CsBiNb₂O₇ (space group Pmc2₁) by r2SCAN meta-GGA => electron effective mass for density of states calculations 2.4 mₑ, conduction band effective density of states Nc at room temperature 9.5e+19 cm⁻³, energy offset of the second conduction band from the first 0.00 eV, effective mass of a hole (m*h) 7.2 mₑ, hole density-of-states effective mass 10 mₑ, effective valence band density of states (300 K) 8.3e+20 cm⁻³
Sr₄RhO₆ (space group R-3c) by r2SCAN meta-GGA => electron effective mass for density of states calculations 5.4 mₑ, conduction band effective density of states Nc at room temperature 3.2e+20 cm⁻³, CB1–CB2 separation within the CBM spin channel 0.00 eV, separation between the spin-up and spin-down conduction band minima 2.21 eV, effective mass of a hole (m*h) 2.5 mₑ, hole density-of-states effective mass 3.2 mₑ
LiIn₃As₂Se₂ (space group P-4m2) by r2SCAN+rVV10 => electron effective mass for density of states calculations 0.087 mₑ, conduction band effective density of states Nc at room temperature 6.4e+17 cm⁻³, energy offset of the second conduction band from the first 1.44 eV, effective mass of a hole (m*h) 0.57 mₑ, hole density-of-states effective mass 1.4 mₑ, effective valence band density of states (300 K) 4e+19 cm⁻³
Ag₃GeF₉ (space group C2/c) by r2SCAN meta-GGA => electron effective mass for density of states calculations 5.4 mₑ, conduction band effective density of states Nc at room temperature 3.2e+20 cm⁻³, CB1–CB2 separation within the CBM spin channel 0.03 eV, effective mass of a hole (m*h) 11 mₑ, hole density-of-states effective mass 9.4 mₑ, effective valence band density of states (300 K) 7.3e+20 cm⁻³
Mn3SBr7 (space group P3) by r2SCAN+U+rVV10 => electron effective mass for density of states calculations 2.5 mₑ, conduction band effective density of states Nc at room temperature 9.7e+19 cm⁻³, CB1–CB2 separation within the CBM spin channel 0.01 eV, separation between the spin-up and spin-down conduction band minima 2.29 eV, effective mass of a hole (m*h) 1.6 mₑ, hole density-of-states effective mass 1.2 mₑ
tetragonal Na₃PO₄ by r2SCAN meta-GGA => electron effective mass for density of states calculations 0.52 mₑ, conduction band effective density of states Nc at room temperature 9.3e+18 cm⁻³, energy offset of the second conduction band from the first 1.12 eV, effective mass of a hole (m*h) 29 mₑ, hole density-of-states effective mass 24 mₑ, effective valence band density of states (300 K) 3e+21 cm⁻³
C9H5N (space group P-1) by r2SCAN+rVV10 => electron effective mass for density of states calculations 3.7 mₑ, conduction band effective density of states Nc at room temperature 1.8e+20 cm⁻³, energy offset of the second conduction band from the first 0.06 eV, effective mass of a hole (m*h) 4.9 mₑ, hole density-of-states effective mass 6.9 mₑ, effective valence band density of states (300 K) 4.5e+20 cm⁻³
Ag₃BiSe₃ (space group R3c) by r2SCAN+rVV10 => electron effective mass for density of states calculations 1.4 mₑ, conduction band effective density of states Nc at room temperature 4.1e+19 cm⁻³, energy offset of the second conduction band from the first 0.27 eV, effective mass of a hole (m*h) 0.37 mₑ, hole density-of-states effective mass 0.38 mₑ, effective valence band density of states (300 K) 5.8e+18 cm⁻³
CsNaHgSe₂ (space group Cmme) by r2SCAN+rVV10 => electron effective mass for density of states calculations 0.39 mₑ, conduction band effective density of states Nc at room temperature 6.2e+18 cm⁻³, energy offset of the second conduction band from the first 0.52 eV, effective mass of a hole (m*h) 1.7 mₑ, hole density-of-states effective mass 4.3 mₑ, effective valence band density of states (300 K) 2.2e+20 cm⁻³
Ca₃CdF₈ (space group Pm-3m) by r2SCAN meta-GGA => electron effective mass for density of states calculations 0.59 mₑ, conduction band effective density of states Nc at room temperature 1.1e+19 cm⁻³, energy offset of the second conduction band from the first 2.51 eV, effective mass of a hole (m*h) 2.8 mₑ, hole density-of-states effective mass 6.0 mₑ, effective valence band density of states (300 K) 3.7e+20 cm⁻³
Rb₂CoNpO₆ (space group I4/mmm) by r2SCAN+U => electron effective mass for density of states calculations 44 mₑ, conduction band effective density of states Nc at room temperature 7.4e+21 cm⁻³, CB1–CB2 separation within the CBM spin channel 0.00 eV, effective mass of a hole (m*h) 2.3 mₑ, hole density-of-states effective mass 5.5 mₑ, effective valence band density of states (300 K) 3.3e+20 cm⁻³
LaAg₂PuO₂Se₂ (space group P4mm) by r2SCAN meta-GGA => electron effective mass for density of states calculations 3.2 mₑ, conduction band effective density of states Nc at room temperature 1.4e+20 cm⁻³, CB1–CB2 separation within the CBM spin channel 0.06 eV, hole density-of-states effective mass 26 mₑ, effective valence band density of states (300 K) 3.3e+21 cm⁻³, VB1–VB2 splitting in the spin channel of the VBM 0.00 eV